When GeHf5N8 (F-43m) is calculated with PBEsol, the volume of the conventional unit cell (Z = 4) is 698.2 Å³ and the volume per atom is 12.47 Å³.

We ran r2SCAN on melilite-type Be2F7LiNa2 and found that its volume of the conventional unit cell is 271.9 Å³, its number of formula units Z is 2 and its volume per atom is 11.33 Å³.

We ran r2SCAN on Ag3LiTe2 (C2/m) and found that its volume of the conventional unit cell (24 atoms) is 588.5 Å³.

When CuLiO2 (C2/m) is calculated with r2SCAN, the volume of the conventional unit cell is 74.32 Å³ and the number of atoms in the cell is 8.

When MgOZr3 (Pm-3m) is calculated with MACE-MPA-0 (machine-learned potential), the volume of the conventional unit cell is 92.74 Å³, the number of formula units Z is 1 and the volume per atom is 18.55 Å³.

We ran LDA on CO6Si2 (C2) and found that its volume of the conventional unit cell is 177.4 Å³ and its number of formula units Z is 2.

We ran r2SCAN on MgZrBi (P4/nmm) and found that its volume of the conventional unit cell is 146.2 Å³ and its number of formula units Z is 2.

We ran MACE-MPA-0 (machine-learned potential) on Ni2Al5 (R-3m) and found that its volume of the conventional unit cell (hexagonal axes) is 298.2 Å³, its number of atoms in the cell is 21 and its volume per atom is 14.20 Å³.

We ran r2SCAN+rVV10 on Al7GeSb7SiSn2 (P3m1) and found that its volume of the conventional unit cell (Z = 1) is 520.9 Å³.

When ordered In0.5Al0.5P (P3m1) is calculated with CHGNet 0.3.0+D3(BJ) (machine-learned potential), the volume of the conventional unit cell is 178.7 Å³ and the number of atoms in the cell is 8.

When Ag3Cu3Sc4 (Amm2) is calculated with MACE-MPA-0 (machine-learned potential), the volume of the conventional unit cell (20 atoms) is 358.9 Å³.

When strontium titanate (R-3c) is calculated with PET-OMAD-S+D3(BJ) (machine-learned potential), the volume of the conventional unit cell (hexagonal axes) is 345.4 Å³ and the number of formula units Z is 6.

We ran r2SCAN on Ag16CuBe7Ge8S32 (I-4) and found that its volume of the conventional unit cell is 2546 Å³, its number of atoms in the cell is 128 and its volume per atom is 19.89 Å³.

When NiS2 (Pnnm) is calculated with r2SCAN, the volume of the conventional unit cell (6 atoms) is 93.78 Å³.

We ran HSE06 on CdGeS4Zn (I-4) and found that its volume of the conventional unit cell (Z = 2) is 317.8 Å³.

When cubic vacancy-ordered double perovskite rubidium hexaiodostannate is calculated with r2SCAN+rVV10, the volume of the conventional unit cell is 1523 Å³ and the number of atoms in the cell is 36.